DFT results

We ran r²SCAN on Mn2CoGe2 [I4/mmm] and found that its conventional cell volume (10 atoms) is 135.8 Å³.
When Al3P2As [I-4m2] is calculated with GGA-PBE, the conventional cell volume is 261.3 Å³ and the number of formula units Z is 2.
When BeCu2SnTe4 [I-4] is calculated with GGA-PBEsol, the unit cell volume (Z = 2) is 421.7 Å³.
We ran PET-MAD-S 1.6 (machine-learned potential) on tetragonal BaO2 [I4/mmm] and found that its unit cell volume (6 atoms) is 98.94 Å³.
When face-centered cubic Ru is calculated with CHGNet 0.3.0 (machine-learned potential), the unit cell volume (4 atoms) is 55.88 Å³.
When Sc3GaAlN5 [R3m] is calculated with MACE-MPA-0 (machine-learned potential), the cell volume V (hexagonal axes, 30 atoms) is 315.5 Å³.
When LaGe2NbO8 [I-4m2] is calculated with GGA-PBEsol, the unit cell volume (24 atoms) is 303.2 Å³ and the volume per atom is 12.64 Å³.
When L12 Pt3Ga is calculated with MACE-MPA-0 (machine-learned potential), the unit cell volume (Z = 1) is 61.30 Å³.
When LaAuIn5 [P4/mmm] is calculated with r²SCAN, the cell volume V is 179.1 Å³, the number of atoms in the cell is 7 and the volume per atom is 25.59 Å³.
When NbCo2Cu [Fm-3m] is calculated with SevenNet-0 (machine-learned potential), the volume of the unit cell is 201.9 Å³ and the number of formula units Z is 4.
When Lu2ZnIn [P4/mmm] is calculated with SevenNet-l3i5 (machine-learned potential) (remark: doubtful: it relaxed to a cell whose proportions differ from the given one's by over 8%), the volume of the unit cell (4 atoms) is 93.43 Å³.
When MnV2O6 [P42/mnm] is calculated with r²SCAN, the volume of the unit cell (Z = 2) is 172.8 Å³.
When CsRbPdCl4 [Pmmm] is calculated with WC, the unit cell volume (7 atoms) is 238.8 Å³.
When RuCu3 [P-6m2] is calculated with MACE-MPA-0 (machine-learned potential), the unit cell volume is 50.46 Å³, the number of formula units Z is 1 and the volume per atom is 12.62 Å³.
We ran HISS+SOC on AlIn2GaO4F4 [Cm] and found that its unit-cell volume is 315.7 Å³, its number of atoms in the cell is 24 and its volume per atom is 13.15 Å³.
We ran r²SCAN on CdInCrS4 [Imma] and found that its unit cell volume (Z = 4) is 596.7 Å³.
We ran GGA-PBEsol on In2GaAl2Sb5 [Imm2] and found that its cell volume is 623.1 Å³ and its number of atoms in the cell is 20.
We ran GGA-PBEsol on ordered Mo0.125W0.875 [P4/mmm] and found that its conventional cell volume (8 atoms) is 125.2 Å³ and its volume per atom is 15.65 Å³.
When ordered Ge0.125Si0.875C [P3m1] is calculated with r²SCAN, the volume of the unit cell is 168.3 Å³ and the number of atoms in the cell is 16.
We ran HSE on Al3SiCN3 [Pm] and found that its unit-cell volume is 82.96 Å³ and its number of atoms in the cell is 8.
We ran PET-OMat-S (machine-learned potential) on ε-NiIn [P6/mmm] and found that its cell volume V (Z = 3) is 105.2 Å³.
When In2AsSb [Cm] is calculated with r²SCAN, the cell volume is 507.9 Å³, the number of formula units Z is 4 and the volume per atom is 31.75 Å³.
When GaAl2Sb3 [C222_1] is calculated with WC, the unit-cell volume (Z = 4) is 707.4 Å³.
When SrVBO4 [Ccc2] is calculated with PBE+U, the unit-cell volume is 886.5 Å³ and the number of formula units Z is 8.
We ran PET-OMat-S (machine-learned potential) on WVO4 [P2_1/c] and found that its unit-cell volume (Z = 2) is 138.2 Å³ and its volume per atom is 11.52 Å³.
We ran r²SCAN on Nb4Mn4Ru4Al3Ga [P-43m] and found that its unit cell volume (16 atoms) is 225.2 Å³.
When LiAg2NbSe2S2 [P2] is calculated with LDA, the cell volume V (Z = 1) is 205.5 Å³.
When Tm2Pd2In [P4/mbm] is calculated with r²SCAN, the unit cell volume is 210.5 Å³ and the number of formula units Z is 2.
We ran rMS-RPBEl on MgMnIrPt [F-43m] (remark: not the ground state) and found that its unit-cell volume is 233.5 Å³ and its number of formula units Z is 4.
When HfIr2NiSi4 [Pm] is calculated with GGA-PBE, the unit cell volume is 118.2 Å³ and the number of atoms in the cell is 8.
When KLiNb2O6 [R3m] is calculated with SCAN, the volume of the unit cell (hexagonal axes) is 457.8 Å³ and the number of formula units Z is 3.
When Cs16Ag7SrNd8Br48 [Fm-3m] is calculated with HSEsol, the unit cell volume (Z = 4) is 11840 Å³.